Calculations on CoPtB<sub>2</sub> [Amm2] with SevenNet-l3i5 (machine-learned potential) yield a conventional cell volume of 76.15 Å³ and a number of atoms in the cell of 8.

With PW91, we obtain for 2H-LiNbS<sub>2</sub> a conventional cell volume of 129.3 Å³ and a number of formula units Z of 2.

With MACE-MPA-0+D3(BJ) (machine-learned potential), we obtain for Si<sub>3</sub>GeO<sub>8</sub> [P1] a conventional cell volume of 194.3 Å³ and a number of formula units Z of 1.

With r2SCAN+D4, we obtain for MgCdHg3S5 [Imm2] a conventional cell volume of 498.0 Å³ and a number of formula units Z of 2.